{"formula": "In2SnSe3", "sg": "P21/m, #11", "xc": "SCAN+rVV10", "calculated band gap E_g [eV]": 0.00}
{"formula": "Fr2Ga2SeS3", "sg": "P1", "xc": "r2SCAN+rVV10", "E_hull [meV atom⁻¹]": 1, "volumetric mass density [g/cm^3]": 4.92, "DFT+SOC formation energy [eV per atom]": -1.203}
{"formula": "Sb2Ge2O7", "sg": "C2/m, #12", "case": "at 12 GPa", "xc": "DFT (PBEsol)", "remark": "without LO-TO splitting", "highest optical phonon frequency at Γ [1/cm]": 874}
{"formula": "ScCr2Co", "sg": "Pmma, #51", "xc": "r2SCAN meta-GGA", "total magnetic moment per atom [μB/atom]": 0.06}
{"formula": "RbUNbO6", "sg": "Imma, #74", "xc": "r2SCAN meta-GGA", "energy separation between the two highest valence bands [eV]": 0.00}
{"formula": "CoPd", "sg": "Cmmm, #65", "xc": "r2SCAN meta-GGA", "heat of formation [eV per atom]": 0.06}
{"formula": "cubic AlP(110)/cubic CdTe(100) heterojunction, coincidence cell 2", "xc": "r2SCAN+rVV10 with HSE06 band edges", "barrier height for holes going from AlP to CdTe [eV]": -0.576, "barrier height for electrons going from CdTe to AlP [eV]": 0.398}
{"formula": "thorite (thorium silicate)", "xc": "DD-RSH-CAM with spin-orbit coupling", "calculated band gap E_g [eV]": 8.71}
{"formula": "AgCdInS3", "sg": "Cm, #8", "xc": "r2SCAN+rVV10 and r2SCAN", "largest longitudinal component of the piezoelectric stress tensor in any direction [C/m²]": 0.45, "maximum longitudinal piezoelectric strain coefficient [pC/N]": 10.6, "largest shear piezoelectric modulus d [pC/N]": 19.5, "hydrostatic d coefficient magnitude [pC/N]": 0.3, "maximum longitudinal piezoelectric voltage coefficient [mV m/N]": 120, "max. thickness-mode k² [%]": 2.6}
{"formula": "bismuth indate(001) slab", "sg": "Pnma, #62", "case": "5.6 Å film", "xc": "HSE06 hybrid DFT", "surface energy γ [J/m2]": 0.41}
{"formula": "Y4BiTe3", "sg": "Cmmm", "xc": "r2SCAN+rVV10", "ρλ figure of merit along the worst transport axis [×10⁻¹⁶ Ω m²]": 17.3}
{"formula": "Sc8Fe3RuPd4", "sg": "I4/mmm, #139", "xc": "DFT (PBEsol)", "electronic density of states near the Fermi level (within about 0.4 eV) [states/eV per atom]": 0.464}
{"formula": "6H-zinc sulfide", "case": "Li_Zn defect, site 2a at 0 0 0, in the growth that favours it most", "xc": "r2SCAN with HSE06 band edges", "remark": "further charges may be stable", "energy of formation for net charge +1 with the electron chemical potential at the VBM [eV]": 1.40, "energy of formation for net charge -1 with the electron chemical potential at the VBM [eV]": 1.53}
{"formula": "Sc2MgCu", "sg": "P4/mmm, #123", "xc": "r2SCAN meta-GGA", "unscreened Drude ħω_p [eV]": 3.92, "minimum unscreened plasma energy over polarizations [eV]": 3.86, "lowest bulk plasmon energy [eV]": 12.51, "Q_LSP (−ε′/ε″) at 633 nm": 0.45, "percentage of solar radiation absorbed by an opaque slab [%]": 40, "daylight transmittance of a 10 nm film [%]": 36}
{"formula": "ErSCl", "sg": "Pmmn, #59", "case": "at 600 K", "xc": "r2SCAN+rVV10", "third-order force as a percentage of the second-order force for classical thermal displacements": 27, "four-phonon percentage of the total scattering rate of heat-carrying phonons": 28, "percentage of κ_lat carried by phonon coherences": 5}
{"formula": "Rh4CoGa5", "sg": "P4/mmm, #123", "xc": "DFT (PBEsol)", "V/N [Å³/atom]": 13.0}